First-principles data

| compound | symmetry | functional | result |
|---|---|---|---|
| monoclinic Sb$_4$SrZn$_4$Zr | P2/m | DFT-PBEsol | volume of the unit cell (Z = 1) 241.8 Å³; volume per atom 24.18 Å³ |
| tetragonal potassium cobalt trifluoride (KCoF$_3$) | P4/mmm | DFT-PBEsol | volume of the unit cell (Z = 1) 64.98 Å³; volume per atom 13.00 Å³ |
| monoclinic Nb$_2$PdSi$_4$Ti | Pm | DFT-PBEsol | volume of the unit cell (8 atoms) 118.7 Å³ |
| orthorhombic C$_2$Nb$_2$Zr | Immm | DFT (r2SCAN) | volume of the unit cell (10 atoms) 141.6 Å³ |
| AlNTi$_2$ MAX phase | - | DFT (LDA) | volume of the unit cell 100.2 Å³; number of formula units Z 2; volume per atom 12.52 Å³ |
| In3GaSb4 | I-42m | DFT-PBEsol | volume of the unit cell 528.0 Å³; number of atoms in the cell 16 |
| monoclinic Na$_2$O$_4$ScTi | P2/m | DFT (r2SCAN) | volume of the unit cell 89.51 Å³; number of formula units Z 1; volume per atom 11.19 Å³ |
| hexagonal As$_2$BaHf | P6$_3$/mmc | SevenNet-l3i5 (machine-learned potential) | volume of the unit cell 216.3 Å³; number of formula units Z 2 |
| tetragonal Pt$_3$V$_2$Zn | P4/mmm | DFT (r2SCAN) | volume of the unit cell (Z = 1) 84.64 Å³; volume per atom 14.11 Å³ |
| tetragonal C$_2$SiW | P$\bar{4}$m2 | DFT-PBEsol | volume of the unit cell 47.38 Å³; number of atoms in the cell 4 |
| tetragonal MnSiY | P4/nmm | MACE-MPA-0 (machine-learned potential) | volume of the unit cell (6 atoms) 112.3 Å³ |
| cubic ordered HfZrMo$_{0.25}$W$_{0.75}$Ir | P$\bar{4}$3m | hybrid DFT (HSE06) | volume of the unit cell 282.4 Å³; number of atoms in the cell 16 |